## BaSrMgGa2Bi4 (Cm)
PBEsol results
unit cell volume (18 atoms): 537.2 Å³
volume per atom: 29.84 Å³

## Cu8Be (I4/mmm)
r2SCAN results
unit cell volume: 200.0 Å³
number of atoms in the cell: 18

## Zn5S3Se2 (R3m)
PBEsol results
unit cell volume (hexagonal axes, 30 atoms): 613.0 Å³

## sodium antimony disulfide (NaSbS2) (R3m)
PET-OMAD-S (machine-learned potential) results
unit cell volume (hexagonal axes): 273.7 Å³
number of formula units Z: 3

## Pd7Ir (Fm-3m)
MACE-MPA-0 (machine-learned potential) results
unit cell volume (Z = 4): 485.1 Å³

## PbTe (P63/mmc)
r2SCAN results
unit cell volume (Z = 2): 172.2 Å³

## Cs2Mo3O10 (C2/c)
r2SCAN results
unit cell volume (Z = 4): 1171 Å³
volume per atom: 19.52 Å³

## KAcTiO4 (P4/nmm)
r2SCAN results
unit cell volume: 206.8 Å³
number of atoms in the cell: 14

## Ba5P4 (Cmce)
r2SCAN+rVV10 results
unit cell volume: 1163 Å³
number of formula units Z: 4

## TaRuCu2Pt2 (Imm2)
PBEsol results
unit cell volume (Z = 2): 170.0 Å³

## RhAu8 (I4/mmm)
r2SCAN results
unit cell volume: 308.3 Å³
number of atoms in the cell: 18

## RuRh2Zn (Cmmm)
MACE-MPA-0 (machine-learned potential) results
unit cell volume: 112.7 Å³
number of formula units Z: 2

## TiNiGeV (Pmn21)
r2SCAN results
unit cell volume (Z = 2): 109.4 Å³

## silica (SiO2) (P1)
HSE06 results
unit cell volume (Z = 4): 205.6 Å³

## Re3FeB4 (Pm)
r2SCAN results
unit cell volume (Z = 1): 76.99 Å³
volume per atom: 9.624 Å³

## Sr2CuAgP2 (P-6m2)
r2SCAN results
unit cell volume: 132.7 Å³
number of formula units Z: 1